First-principles data

According to r2SCAN, Sc4Ir2Pd (R-3m) has an E_hull of 0.0 meV per atom, an E_coh of 5.90 eV/atom, a density of states at the Fermi energy of 0.51 per eV per atom, a γ_band of 8.40 mJ/(mol K²), a D_calc of 8.44 g cm⁻³ and a DFT+SOC formation energy of -0.964 eV/atom.

At the r2SCAN level, HfNi₃Pt₄ (I4/mmm, No. 139) shows an E_hull of 94 meV per atom, an E_coh of 5.91 eV/atom, a density of states at the Fermi energy of 0.93 per eV per atom, a γ_band of 17.52 mJ/(mol K²), a D_calc of 16.66 g cm⁻³ and a DFT+SOC formation energy of -0.515 eV/atom.

At the r2SCAN level, Ba₃SrIn (Pmma, No. 51) shows an E_hull of 31 meV per atom, an E_coh of 2.32 eV/atom, a density of states at the Fermi energy of 0.59 per eV per atom, a γ_band of 6.95 mJ/(mol K²) and a D_calc of 3.83 g cm⁻³.

At the r2SCAN level, SrRh (Cmcm, No. 63) shows an E_hull of 3 meV per atom, an E_coh of 3.86 eV/atom, a density of states at the Fermi energy of 0.57 per eV per atom, a γ_band of 2.70 mJ/(mol K²) and a D_calc of 5.73 g cm⁻³.

According to r2SCAN, Ca2NiPt4Sn3 (P-4m2) has an E_hull of 97 meV per atom, an E_coh of 4.82 eV/atom, a density of states at the Fermi energy of 0.45 per eV per atom, a γ_band of 10.5 mJ/(mol K²), a D_calc of 10.38 g cm⁻³ and a DFT+SOC formation energy of -0.664 eV/atom.

According to r2SCAN, Ta₆CrRu (I4/mmm, No. 139) has an E_hull of 33 meV per atom, an E_coh of 7.33 eV/atom, a density of states at the Fermi energy of 0.57 per eV per atom, a γ_band of 10.72 mJ/(mol K²), a D_calc of 15.49 g cm⁻³ and a DFT+SOC formation energy of -0.148 eV/atom.

According to r2SCAN+rVV10, Rb₂NaCu₂Cl₆ (C2/m, No. 12) has an E_hull of 48 meV per atom, an E_coh of 3.26 eV/atom, a density of states at the Fermi energy of 0.51 per eV per atom, a γ_band of 13.3 mJ/(mol K²) and a D_calc of 3.00 g cm⁻³.

According to r2SCAN, La₂Cu₄Zn₃Al (P4̄m2, No. 115) has an E_hull of 53 meV per atom, an E_coh of 3.42 eV/atom, a density of states at the Fermi energy of 0.62 per eV per atom, a γ_band of 14.6 mJ/(mol K²) and a D_calc of 6.87 g cm⁻³.

At the r2SCAN level, V₄GaC₂S (P6̄m2, No. 187) shows an E_hull of 73 meV per atom, an E_coh of 5.67 eV/atom, a density of states at the Fermi energy of 0.65 per eV per atom, a γ_band of 12.32 mJ/(mol K²) and a D_calc of 5.95 g cm⁻³.

At the r2SCAN level, Fe₂Co₅Ni (I4/mmm, No. 139) shows an E_hull of 87 meV per atom, an E_coh of 4.73 eV/atom, a density of states at the Fermi energy of 0.53 per eV per atom, a γ_band of 9.92 mJ/(mol K²) and a D_calc of 8.77 g cm⁻³.

At the r2SCAN level, VMnAs (Pnma, No. 62) shows an E_hull of 66 meV per atom, an E_coh of 4.02 eV/atom, a density of states at the Fermi energy of 0.34 per eV per atom, a γ_band of 2.40 mJ/(mol K²) and a D_calc of 6.83 g cm⁻³.

At the r2SCAN+rVV10 level, NiFeTe2 (P-4m2) shows an E_hull of 58 meV per atom, an E_coh of 3.84 eV/atom, a density of states at the Fermi energy of 0.82 per eV per atom, a γ_band of 7.68 mJ/(mol K²), a D_calc of 6.81 g cm⁻³ and a DFT+SOC formation energy of -0.121 eV/atom.